Within a dielectric-dependent hybrid+SOC, the interface of LaAlxSc1−xO3 (x = 0.25) with BaHfxTi1−xO3 (x = 0.25) on a (001) LaAl0.25Sc0.75O3 substrate is found to have a VBM of the first layer relative to the second layer of -0.045 eV, a computed band gap of the first layer of 6.285 eV and a computed band gap of the second layer of 3.465 eV. the interface of SrxCa1−xTiO3 (x = 0.5) with NaNbO3 on a (001) AgNbO3 substrate was studied in a dielectric-dependent hybrid+SOC, where its VBM of the first layer relative to the second layer equals 0.232 eV, its computed band gap of the first layer equals 3.63 eV and its computed band gap of the second layer equals 3.39 eV.